DFT results

Compound  Symmetry  Theory  Result
BaB4O7  Pmn21  r²SCAN  switching barrier upper bound 127 meV/atom; polar well depth upper bound 71.3 meV/atom; ideal switching field upper bound 395 MV/cm; non-polar reference's energy above the crystal 107 meV/atom
Ti6AuIn  Pm-3, no. 200  r²SCAN  shear modulus 72.0 GPa; Young's modulus 181 GPa; Poisson ratio 0.26; density 7.24 g/cm³; hydrostatic bulk modulus 125 GPa; universal anisotropy index 0.08